LAK gives γ′-Ni3Al in Pm-3m a cell volume (Z = 1) of 45.82 Å³.
DFT (r2SCAN) predicts that Zn4HfSn3O12 in P-1 has a cell volume V of 222.0 Å³ and a number of atoms in the cell of 20.
DFT (r2SCAN) predicts that PbBiInO6 in P42nm has a unit cell volume of 244.6 Å³ and a number of formula units Z of 2.
r²SCAN-L predicts that orthorhombic CoYLa in Immm has a unit cell volume (Z = 4) of 313.4 Å³.
DFT (r2SCAN) gives hexagonal ZrHf in P-6m2 a conventional cell volume of 45.84 Å³, a number of formula units Z of 1 and a volume per atom of 22.92 Å³.
SCAN+rVV10 gives cubic NbScPb2O6 a volume of the unit cell (Z = 4) of 533.9 Å³.
MACE-MPA-0 (machine-learned potential) predicts that tetragonal MnCu2SiSe4 in I-42m has a volume of the conventional unit cell (Z = 2) of 353.3 Å³.
DFT (PBE) predicts that rhombohedral MoTaCN in R3m has a conventional cell volume (hexagonal axes) of 130.2 Å³, a number of atoms in the cell of 12 and a volume per atom of 10.85 Å³.
DFT (PBEsol) predicts that Mo3WPt4 in Fmm2 has a volume of the conventional unit cell (32 atoms) of 477.3 Å³.
hybrid DFT (HSE06) gives rhombohedral TlAsF6 in R-3 a unit cell volume (hexagonal axes, Z = 3) of 405.9 Å³ and a volume per atom of 16.91 Å³.
DFT (LDA) gives cubic BN a unit cell volume (Z = 4) of 45.84 Å³.
DFT (r2SCAN) gives cubic Y4AsSe3 in Pm-3m a unit cell volume (8 atoms) of 192.3 Å³ and a volume per atom of 24.04 Å³.
DFT (PBEsol) predicts that monoclinic HfZrPb2O6 in Pm has a cell volume V of 142.7 Å³ and a number of atoms in the cell of 10.
DFT (r2SCAN) predicts that SnGeSi2Te8 in P3 has a unit cell volume of 596.2 Å³ and a number of formula units Z of 1.
DFT (LDA) predicts that tetragonal SnHgSTe in P4/mmm has a unit cell volume of 100.9 Å³ and a number of formula units Z of 1.
DFT (PBEsol) gives trigonal Li4BH4Cl3 in P31c a volume of the conventional unit cell (Z = 2) of 330.5 Å³.